crystal & symmetry & theory & result \\
\hline
Ga$_2$SrGe$_2$O$_8$ & P2$_1$/c & r²SCAN, averaged at 300 K & average effective mass of holes 9.64 m_0 \\
InSeBr & R3m & a calculation of effective masses (r²SCAN on HSE06+D3's structure, without spin-orbit coupling) & average effective mass of holes 1.22 m_0; electron effective mass for density of states calculations 0.92 m_0; minimum directional electron effective mass 0.40 m_0; m*$_e$ along the heaviest axis 0.50 m_0; CB to CB+1 separation ΔE at the CBM k-point 3.00 eV; hole DOS mass 4.07 m_0 \\
HfSeI$_2$ & Pnma & r²SCAN+rVV10, averaged at 300 K & average effective mass of holes 0.967 m_0 \\
ordered MnSe$_{0.5}$S$_{0.5}$ & P$\bar{6}$m2 & r²SCAN, averaged at 300 K & average effective mass of holes 0.42 m_0 \\
matlockite-type BaHBr & - & r²SCAN+rVV10, averaged at 300 K & average effective mass of holes 1.12 m_0 \\
NaMgSb & Pnma & r²SCAN+rVV10, averaged at 300 K & average effective mass of holes 0.59 m_0 \\
HfNCl & R-3m & r²SCAN+D4, averaged at 300 K & average effective mass of holes 1.31 m_0 \\
antifluorite Rb$_2$Te & - & r²SCAN+rVV10, averaged at 300 K & average effective mass of holes 8.60 m_0 \\
Hg$_2$GeSe$_2$S$_2$ & C2 & r²SCAN, averaged at 300 K & average effective mass of holes 0.57 m_0 \\
Mn$_3$Mg$_2$Se$_3$S$_2$ & I4/mmm & r²SCAN, averaged at 300 K & average effective mass of holes 0.39 m_0 \\
beta-HfNBr & R$\bar{3}$m & r²SCAN, averaged at 300 K & average effective mass of holes 1.05 m_0 \\
ordered Cs$_{0.5}$Li$_{0.5}$AlSb & P3m1 & r²SCAN, averaged at 300 K & average effective mass of holes 0.34 m_0 \\